## GaP (gallium phosphide) [R$\bar{3}$m]
GFN1-xTB (tight binding) results
cell volume V (hexagonal axes): 282.6 Å³
number of atoms in the cell: 12

## In$_3$GaTeSe$_2$S [P2/m]
HSE06+D3 results
volume of the conventional unit cell: 472.7 Å³
number of atoms in the cell: 16
volume per atom: 29.54 Å³

## Sr$_2$Ga$_2$O$_5$ (strontium gallium oxide) [C2/m]
r2SCAN+D3(BJ)-ATM results
unit-cell volume: 240.8 Å³
number of atoms in the cell: 18

## Mg-Y-Ir-Au compound Mg$_3$Y$_3$Ir$_2$Au [P$\bar{6}$2m]
GGA-PBEsol results
cell volume (9 atoms): 185.1 Å³
volume per atom: 20.56 Å³

## Na$_4$In$_3$GaO$_8$ (sodium indium gallium oxide) [R$\bar{3}$m]
r²SCAN results
unit-cell volume (hexagonal axes): 568.3 Å³
number of formula units Z: 3
volume per atom: 11.84 Å³

## hcp Sc [P6$_3$/mmc]
PET-OMAD-S (machine-learned potential) results
cell volume: 47.26 Å³
number of atoms in the cell: 2

## SrCaPb$_2$TeS$_3$ [Pm]
LDA results
volume of the unit cell: 214.3 Å³
number of formula units Z: 1

## zincblende SiGe
GGA-PBEsol results
cell volume: 170.0 Å³
number of atoms in the cell: 8

## W-Ru-Cu compound WRuCu$_2$ [I4/mmm]
MACE-MPA-0 (machine-learned potential) results
volume of the conventional unit cell (8 atoms): 107.8 Å³

## AgGa$_2$AsS$_2$ [I$\bar{4}$m2]
PET-MAD-S 1.6 (machine-learned potential) results
unit cell volume: 266.0 Å³
number of formula units Z: 2
volume per atom: 22.16 Å³

## Mo-W-Co compound MoWCo$_6$ [P$\bar{6}$m2]
GGA-PBE results
volume of the conventional unit cell: 92.57 Å³
number of formula units Z: 1
volume per atom: 11.57 Å³

## CaLaScO$_4$ (calcium lanthanum scandium oxide) [I4mm]
SevenNet-l3i5+D3(BJ) (machine-learned potential) results
conventional cell volume: 207.6 Å³
number of atoms in the cell: 14